With r2SCAN+rVV10, we obtain for K2NaErBr6 (P21/c, no. 14) a hole eff. mass (11° from c) of 5.5 m_0, a hole effective mass along b of 9.7 m_0 and a mh* (11° from a*) of 11 m_0.
With DFT (r2SCAN), we obtain for BaYb2O4 (Pnma) a valence band edge splitting ΔEv between spin channels of 0.51 eV and an opposite-spin conduction band edge above the CBM of 2.50 eV.
With DFT (r2SCAN), we obtain for LaAu3Zn4 (P4/mmm) a La 5d partial density of states at the Fermi level per eV per La atom of 0.90, a La 4f partial density of states at the Fermi level per eV per La atom of 0.14, an Au 5d partial density of states at the Fermi level per eV per Au atom of 0.058 and a Zn 3d partial density of states at the Fermi level per eV per Zn atom of 0.006.
With r2SCAN+rVV10, we obtain for C14H22N8O12 (P-1) a shortest H–N bond length of 1.05 Å, a shortest C–H bond length of 1.08 Å, a shortest O–N bond length of 1.23 Å and a first-neighbor distance r(C–C) of 1.38 Å.